r2SCAN+rVV10 with HSE06 band edges predicts that Mo (110) (Im-3m)/AlSb (110) (F-43m) (remark: this method failed a lab check: a barrier's change between two metals on one substrate) has a barrier height Φ$_{Bn}$ of 0.69 eV and a barrier height Φ$_{Bp}$ of 0.87 eV.